With r2SCAN, we obtain for B3 Cd4 Gd1 O10 (space group Cm, #8) an electron effective mass along b of 0.38 m_e, an effective electron mass at 14° to the a* axis of 0.39 m_e and an electron effective mass along a direction 14° from [001] of 0.45 m_e.
With r2SCAN+U, we obtain for Br6 I2 Na3 U1 (space group C2/m, #12) a me* (17° from [10−1]) of 11 m_e, an electron effective mass along b of 27 m_e and a me* (28° from [101]) of 32 m_e.
With r2SCAN+U+rVV10, we obtain for TlNiCrCl6 (space group P312) an electron effective mass in the ab plane of 7.4 m_e.
Calculations on Rb3 S6 Sr2 U1 (space group C2/m, #12) with r2SCAN+rVV10 yield a me* (14° from [10−1]) of 6.1 m_e, an electron effective mass along b of 6.8 m_e and a me* (10° from [101]) of 7.3 m_e.
With r2SCAN+U, we obtain for Co1 F6 In1 Na1 (space group P-31c, #163) an electron effective mass in the ab plane of 0.60 m_e and a conduction-band effective mass along c of 0.72 m_e.
With r2SCAN, we obtain for K2 O12 Pt1 U3 (space group R-3m, #166) an electron effective mass in the ab plane of 13 m_e.
Calculations on Ag2 Cs1 F7 (space group C2/c, #15) with r2SCAN yield an effective electron mass at 12° to the a direction of 3.0 m_e and an effective electron mass at 12° to the ab-plane normal of 20 m_e.
With r2SCAN, we obtain for Y(ClO4)3 (space group P63/m) an electron effective mass in the ab plane of 5.0 m_e and a conduction-band effective mass along c of 1.1 m_e.
Calculations on Sn2(PO4)Cl (space group Ama2) with r2SCAN yield an electron effective mass along b of 0.50 m_e, a me*[100] of 0.70 m_e and a conduction-band effective mass along c of 0.70 m_e.
With r2SCAN+rVV10, we obtain for C19H11NO2RuS (space group P-1, #2) an effective electron mass at 27° to the a* axis of 4.7 m_e, a me* (9° from [1−11]) of 5.3 m_e and a me* (16° from [011]) of 10 m_e.
With r2SCAN+rVV10, we obtain for KTlSiS3 (space group C2/m) an electron effective mass along b of 0.79 m_e, a me* (6° from [10−1]) of 0.85 m_e and a me* (15° from [101]) of 2.6 m_e.
Calculations on Cu6 La4 Mn1 S10 (space group P-1, #2) with r2SCAN yield an effective electron mass at 23° to the a* axis of 3.5 m_e, an electron effective mass at 8° from the b axis of 6.9 m_e and a me* (10° from [101]) of 11 m_e.
With r2SCAN, we obtain for Ge1 Li2 S3 (space group Cmc2_1, #36) a conduction-band effective mass along c of 0.67 m_e, a me*[100] of 0.83 m_e and an electron effective mass along b of 1.1 m_e.
With r2SCAN+rVV10, we obtain for C5H8ClN3 (space group C2/m, #12) an electron effective mass along a direction 3° from [001] of 1.9 m_e, an electron effective mass along b of 6.0 m_e and an effective electron mass at 3° to the a* axis of 9.4 m_e.
Calculations on C12H12BrP (space group C2/m, #12) with r2SCAN+rVV10 yield an electron effective mass along b of 1.2 m_e, an effective electron mass at 5° to the a* axis of 1.9 m_e and an electron effective mass along a direction 5° from [001] of 12 m_e.
Calculations on Al1 Ba2 Pu1 S5 (space group Cmc2_1, #36) with r2SCAN+rVV10 yield a me*[100] of 3.9 m_e and a conduction-band effective mass along c of 35 m_e.
Calculations on Li1 O6 Ru1 Te1 (space group P4_2nm, #102) with r2SCAN yield an electron effective mass in the ab plane of 1.3 m_e and a conduction-band effective mass along c of 3.0 m_e.
Calculations on C11H6O4 (space group P-1, #2) with r2SCAN+rVV10 yield a me* (11° from [01−1]) of 6.5 m_e, an effective electron mass at 11° to the a* axis of 17 m_e and a me* (3° from [011]) of 29 m_e.
With r2SCAN+rVV10, we obtain for C7H10N6O8S (space group P-1) an electron effective mass at 4° from the b axis of 6.2 m_e and an electron effective mass along a direction 9° from [001] of 20 m_e.
With r2SCAN+rVV10, we obtain for As1 Cd3 I3 (space group Pm, #6) an electron effective mass along b of 0.14 m_e, an effective electron mass at 16° to the ab-plane normal of 0.18 m_e and an effective electron mass at 16° to the a direction of 0.21 m_e.
Calculations on Ca1 O6 Pb1 Ti2 (space group Amm2, #38) with r2SCAN yield a me*[100] of 0.72 m_e and an electron effective mass along b of 0.73 m_e.
Calculations on Ga1 In7 O12 (space group C2/c, #15) with r2SCAN yield an effective electron mass along c* of 0.21 m_e, an electron effective mass along b of 0.21 m_e and a me*[100] of 0.21 m_e.
With r2SCAN+U, we obtain for Co3 Gd1 O6 (space group C2/m, #12) an effective electron mass at 4° to the a direction of 1.1 m_e, an electron effective mass along b of 1.3 m_e and an effective electron mass at 4° to the ab-plane normal of 1.7 m_e.
Calculations on Ba1 Ga2 Ge1 O6 (space group C2/c, #15) with r2SCAN yield an electron effective mass along a direction 4° from [001] of 0.33 m_e and a me* perpendicular to that axis of 0.42 m_e.
Calculations on Li2 Np1 S6 Tl3 (space group C2/m, #12) with r2SCAN yield an effective electron mass m*e (∥ [101]) of 22 m_e and an electron effective mass along b of 44 m_e.
Calculations on Al1 Cu1 Se4 Sn1 (space group Imma, #74) with r2SCAN yield a me*[100] of 0.18 m_e, a conduction-band effective mass along c of 0.20 m_e and an electron effective mass along b of 0.37 m_e.
With r2SCAN+rVV10, we obtain for Tl2Hg3S4 (space group C2/c) an effective electron mass m*e (∥ [101]) of 0.30 m_e, a me* (8° from [10−1]) of 0.37 m_e and an electron effective mass along b of 0.43 m_e.
With r2SCAN+rVV10, we obtain for Ca2 Cl9 Cs3 Tl1 (space group P-3m1, #164) an electron effective mass in the ab plane of 6.3 m_e and a conduction-band effective mass along c of 26 m_e.
Calculations on Ge1 P2 S6 (space group R3, #146) with r2SCAN+rVV10 yield an electron effective mass in the ab plane of 0.44 m_e and a conduction-band effective mass along c of 0.59 m_e.
Calculations on B3 Ca4 O10 Tb1 (space group Cm, #8) with r2SCAN yield an electron effective mass along a direction 6° from [001] of 0.46 m_e, an electron effective mass along b of 0.74 m_e and an effective electron mass at 6° to the a* axis of 1.1 m_e.
Calculations on orthorhombic CaTiO3 (space group Pnma, #62) with r2SCAN yield an electron effective mass along b of 0.75 m_e, a me*[100] of 1.0 m_e and a conduction-band effective mass along c of 1.1 m_e.
Calculations on C6 Co1 Cs2 K1 N6 (space group P2_1/c, #14) with r2SCAN yield an effective electron mass at 6° to the a direction of 37 m_e.